Simulation summary

At the MACE-MPA-0 (machine-learned potential) level, cesium hexafluoroantimonate (CsSbF6) (R-3) (remark: doubtful) shows a volume of the unit cell (hexagonal axes, 24 atoms) of 498.6 Å³.

According to r2SCAN, InY (Cmcm) has a unit-cell volume of 226.6 Å³ and a number of formula units Z of 4.

According to HSE06, HfZr2O6 (P42/mnm) has a cell volume V (18 atoms) of 228.6 Å³.

At the r2SCAN+rVV10 level, Bi5La3O8I8 (Cmm2) shows a cell volume V of 1212 Å³ and a number of atoms in the cell of 48.

At the r2SCAN+D4 level, tellurium chloride pentafluoride (TeClF5) (P21) shows a unit cell volume (14 atoms) of 248.2 Å³ and a volume per atom of 17.73 Å³.

According to PBEsol, InAlAsSb (R3m) has a unit cell volume (hexagonal axes, 24 atoms) of 686.6 Å³.

According to BEEF-vdW, ZrHfGe2O8 (I-4) has a unit cell volume (24 atoms) of 257.7 Å³.

According to PBE+D3(BJ), Sn2TiS6 (P-3m1) has a unit cell volume (Z = 1) of 190.3 Å³.

At the PET-OMat-S (machine-learned potential) level, PtPdY3La2 (P-1) shows a cell volume V of 398.7 Å³, a number of atoms in the cell of 14 and a volume per atom of 28.48 Å³.

At the r2SCAN level, Sn2Pt5Ba (Immm) shows a conventional cell volume of 327.8 Å³ and a number of atoms in the cell of 16.

At the r2SCAN+rVV10 level, C9H9N3O5 (P-1) shows a unit cell volume (Z = 2) of 484.1 Å³ and a volume per atom of 9.310 Å³.

At the PBEsol level, Ni2Pd3VSiGe2 (Pm) shows a unit cell volume of 121.8 Å³ and a number of formula units Z of 1.

According to PET-OMat-S (machine-learned potential), Ga3Mg6SiGe2 (C2) has a volume of the unit cell of 480.0 Å³, a number of atoms in the cell of 24 and a volume per atom of 20.00 Å³.

According to r2SCAN, InLi3 (Fm-3m) has a unit cell volume of 295.3 Å³ and a number of formula units Z of 4.

According to HSE06, AlMnCu2Se4 (I-4) has a conventional cell volume (16 atoms) of 360.3 Å³.

At the r2SCAN+rVV10 level, Mo31HfS64 (P-6m2) shows a unit cell volume of 1738 Å³ and a number of atoms in the cell of 96.